compound	space group	case	method	remark	result
Ba$_2$Cu$_3$RhF$_{12}$	R$\bar{3}$m, no. 166	-	r2SCAN+U	-	Fermi-level DOS projected onto Ba 5d orbitals (per eV per Ba atom) 0.030; Fermi-level DOS projected onto Cu 3d orbitals (per eV per Cu atom) 2.07; Fermi-level DOS projected onto Rh 4d orbitals (per eV per Rh atom) 0.008; Fermi-level DOS projected onto F 2p orbitals (per eV per F atom) 0.14
GaAl$_2$As$_3$	Cc, no. 9	-	r²SCAN	-	Fröhlich coupling constant α$_h$ 0.26; Fröhlich coupling constant α$_e$ 0.22
matlockite-type SrClF	-	-	r²SCAN	-	E$_{hull}$ 0.0 meV/atom; crystal binding energy relative to isolated atoms 4.93 eV atom⁻¹; theoretical density 3.97 g/cm3
Zr$_3$Te$_2$	I4/mmm, no. 139	-	r2SCAN+rVV10	-	ω$_p$ 2.98 eV; root-mean-square Fermi velocity 4.81 ×10⁵ m/s; ρ$_{0λ}$ product 27.5 ×10⁻¹⁶ Ω m²; smallest intraband plasma frequency 1.17 eV; maximum plasma frequency 3.55 eV; ρλ product along the best axis 19.4 ×10⁻¹⁶ Ω m²
VMoNbS$_6$	Cm, no. 8	-	r²SCAN	doubtful: it includes the strain energy of another functional's geometry	formation enthalpy -1.07 eV atom⁻¹
Y$_8$IrPd$_2$	C2/m, no. 12	-	r²SCAN	-	ω$_p$ 2.29 eV; root-mean-square Fermi velocity 2.44 ×10⁵ m/s; ρ$_{0λ}$ product 24.2 ×10⁻¹⁶ Ω m²; smallest intraband plasma frequency 1.87 eV; maximum plasma frequency 2.73 eV; ρλ product along the best axis 17.3 ×10⁻¹⁶ Ω m²
Sn$_3$SeS$_2$	Pnma, no. 62	temperature: 900, bands: hse06, carriers: electrons, doping: 19	r2SCAN's bands fitted to HSE06's (with spin-orbit coupling)	-	HSE06+SOC band gap of the bands used 1.00 eV
hexagonal Zr$_5$Al$_3$C(0001)/cubic Na$_2$Se(111) interface	-	-	r2SCAN+rVV10	-	d$_{min}$ (film–substrate) 2.68 angstrom